Simulation summary

Crystal & Symmetry & Method & Result \\
\hline
SrPdVO5 & P-1 & DFT (r2SCAN) & quadrupole coupling size (V) 3.15 MHz; highest NQR line (V) 0.620 MHz \\
C8H8Cl2CoN4 & #98 & r²SCAN+rVV10 & quadrupole coupling size (N) 3.48 MHz; highest NQR line (N) 2.81 MHz; field gradient Vzz (Cl) 6.84 ×10²¹ V/m²; field gradient's asymmetry (Cl) 0.31; quadrupole coupling size (Cl) 13.5 MHz; highest NQR line (Cl) 6.87 MHz \\
CrMg2SrN4 & #31 & DFT (r2SCAN) & quadrupole coupling size (Mg) 5.51 MHz; highest NQR line (Mg) 1.60 MHz; field gradient Vzz (Cr) -2.90 ×10²¹ V/m²; field gradient's asymmetry (Cr) 0.03; quadrupole coupling size (Cr) 10.5 MHz; highest NQR line (Cr) 5.26 MHz \\
Mo2InCuO8 & #15 & DFT (r2SCAN) & quadrupole coupling size (In) 92.6 MHz; highest NQR line (In) 14.9 MHz; field gradient Vzz (Mo) 7.54 ×10²¹ V/m²; field gradient's asymmetry (Mo) 0.88; quadrupole coupling size (Mo) 4.01 MHz; highest NQR line (Mo) 1.08 MHz \\
SrCaH4 & Pnma & DFT (r2SCAN) & quadrupole coupling size (Ca) 1.90 MHz; highest NQR line (Ca) 0.399 MHz \\
MoNa2Te4O12 & #15 & DFT (r2SCAN) & quadrupole coupling size (Mo) 2.31 MHz; highest NQR line (Mo) 0.649 MHz \\
CrAg3Br2F6 & #2 & r²SCAN+U & quadrupole coupling size (Br) 182 MHz; highest NQR line (Br) 92.9 MHz \\
FeMnTa & #74 & DFT (r2SCAN) & quadrupole coupling size (Mn) 27.1 MHz; highest NQR line (Mn) 8.14 MHz; field gradient Vzz (Fe) -4.25 ×10²¹ V/m²; field gradient's asymmetry (Fe) 0.11 \\
C14H15BrO & #4 & r²SCAN+rVV10 & quadrupole coupling size (Br) 552 MHz; highest NQR line (Br) 276 MHz \\
Al2BaSe4 & #87 & r²SCAN+rVV10 & quadrupole coupling size (Al) 1.42 MHz; highest NQR line (Al) 0.427 MHz; field gradient Vzz (Se) -12.6 ×10²¹ V/m²; field gradient's asymmetry (Se) 0.02 \\
Na3MoO7I & #2 & DFT (r2SCAN) & quadrupole coupling size (I) 932 MHz; highest NQR line (I) 279 MHz \\
Bi3In3Ba & #148 & r²SCAN+rVV10 & quadrupole coupling size (In) 114 MHz; highest NQR line (In) 18.2 MHz; field gradient Vzz (Bi) -28.7 ×10²¹ V/m²; field gradient's asymmetry (Bi) 0.85; quadrupole coupling size (Bi) 293 MHz; highest NQR line (Bi) 45.9 MHz \\
PbLi2Cs2Br6 & #12 & r²SCAN+rVV10 & quadrupole coupling size (Li) 0.227 MHz; highest NQR line (Li) 0.113 MHz; field gradient Vzz (Pb) 6.58 ×10²¹ V/m²; field gradient's asymmetry (Pb) 0.95 \\
ordered Mg2.5Zn0.5In & #194 & DFT (r2SCAN) & quadrupole coupling size (In) 27.3 MHz; highest NQR line (In) 4.55 MHz \\
TaZr3Mg2N6 & #12 & DFT (r2SCAN) & quadrupole coupling size (Ta) 574 MHz; highest NQR line (Ta) 115 MHz \\
PuBaO2N & #123 & DFT (r2SCAN) & quadrupole coupling size (O) 1.40 MHz; highest NQR line (O) 0.374 MHz; field gradient Vzz (N) 2.40 ×10²¹ V/m²; field gradient's asymmetry (N) 0.09; quadrupole coupling size (N) 1.18 MHz; highest NQR line (N) 0.914 MHz \\
CuNbTi & #129 & DFT (r2SCAN) & quadrupole coupling size (Nb) 18.2 MHz; highest NQR line (Nb) 3.04 MHz; field gradient Vzz (Cu) -0.73 ×10²¹ V/m²; field gradient's asymmetry (Cu) 0.00; quadrupole coupling size (Cu) 3.90 MHz; highest NQR line (Cu) 1.95 MHz \\
AlZnPdBa & #160 & DFT (r2SCAN) & quadrupole coupling size (Pd) 89.7 MHz; highest NQR line (Pd) 26.9 MHz; field gradient Vzz (Zn) 9.62 ×10²¹ V/m²; field gradient's asymmetry (Zn) 0.00; quadrupole coupling size (Zn) 28.4 MHz; highest NQR line (Zn) 8.52 MHz \\
C22H40N6NiO2 & #2 & r²SCAN+rVV10 & quadrupole coupling size (O) 6.63 MHz; highest NQR line (O) 1.99 MHz \\
Zn3InGa3 & P63/mmc & DFT (r2SCAN) & quadrupole coupling size (In) 87.0 MHz; highest NQR line (In) 14.5 MHz; field gradient Vzz (Ga) -4.68 ×10²¹ V/m²; field gradient's asymmetry (Ga) 0.72; quadrupole coupling size (Ga) 19.4 MHz; highest NQR line (Ga) 10.5 MHz \\
NH4K5Zn4Sn5S17 & #119 & r²SCAN+rVV10 & quadrupole coupling size (N) 0.033 MHz; highest NQR line (N) 0.025 MHz; field gradient Vzz (H) 3.14 ×10²¹ V/m²; field gradient's asymmetry (H) 0.00; quadrupole coupling size (H) 0.217 MHz; highest NQR line (H) 0.163 MHz \\
In2MgSc & #123 & DFT (r2SCAN) & quadrupole coupling size (Mg) 3.30 MHz; highest NQR line (Mg) 0.989 MHz; field gradient Vzz (In) 10.6 ×10²¹ V/m²; field gradient's asymmetry (In) 0.92; quadrupole coupling size (In) 198 MHz; highest NQR line (In) 30.6 MHz \\
Ga2Mg6La & #123 & DFT (r2SCAN) & quadrupole coupling size (Ga) 11.8 MHz; highest NQR line (Ga) 5.91 MHz \\
SrRh2Cu & R3m & DFT (r2SCAN) & quadrupole coupling size (Cu) 23.6 MHz; highest NQR line (Cu) 11.8 MHz \\
Zn4Cu4Ca3 & #217 & DFT (r2SCAN) & quadrupole coupling size (Cu) 5.56 MHz; highest NQR line (Cu) 2.78 MHz; field gradient Vzz (Zn) -6.34 ×10²¹ V/m²; field gradient's asymmetry (Zn) 0.00; quadrupole coupling size (Zn) 18.7 MHz; highest NQR line (Zn) 5.61 MHz \\
ordered LaPd2In0.5Al0.5 & #164 & DFT (r2SCAN) & quadrupole coupling size (In) 334 MHz; highest NQR line (In) 55.6 MHz; field gradient Vzz (Al) 3.57 ×10²¹ V/m²; field gradient's asymmetry (Al) 0.00; quadrupole coupling size (Al) 12.6 MHz; highest NQR line (Al) 3.79 MHz \\
MoTa2Ti6 & #147 & DFT (r2SCAN) & quadrupole coupling size (Ta) 916 MHz; highest NQR line (Ta) 196 MHz; field gradient Vzz (Mo) -3.78 ×10²¹ V/m²; field gradient's asymmetry (Mo) 0.00; quadrupole coupling size (Mo) 2.01 MHz; highest NQR line (Mo) 0.604 MHz \\
AlZnHf6 & #123 & DFT (r2SCAN) & quadrupole coupling size (Al) 0.268 MHz; highest NQR line (Al) 0.080 MHz \\
CuKCs4O2S & #123 & r²SCAN+rVV10 & quadrupole coupling size (K) 12.3 MHz; highest NQR line (K) 6.17 MHz; field gradient Vzz (Cu) -11.1 ×10²¹ V/m²; field gradient's asymmetry (Cu) 0.00; quadrupole coupling size (Cu) 59.1 MHz; highest NQR line (Cu) 29.5 MHz \\
IrMgKCl6 & #163 & r²SCAN+rVV10 & quadrupole coupling size (Mg) 1.61 MHz; highest NQR line (Mg) 0.484 MHz; field gradient Vzz (Cl) 17.8 ×10²¹ V/m²; field gradient's asymmetry (Cl) 0.50; quadrupole coupling size (Cl) 35.1 MHz; highest NQR line (Cl) 18.3 MHz \\
Zn6PtSr2 & #164 & DFT (r2SCAN) & quadrupole coupling size (Zn) 11.7 MHz; highest NQR line (Zn) 3.29 MHz \\
CdRhPuO6 & P-31c & r²SCAN+U & quadrupole coupling size (O) 4.77 MHz; highest NQR line (O) 1.35 MHz \\